BaInAlTe4 (P4/nbm) was studied in r2SCAN+D4, where its volume of the unit cell (Z = 2) equals 524.5 Å³ and its volume per atom equals 37.46 Å³.
Within r2SCAN+U, magnetoplumbite-type SrGa3Cr9O19 is found to have a volume of the conventional unit cell of 661.8 Å³, a number of atoms in the cell of 64 and a volume per atom of 10.34 Å³.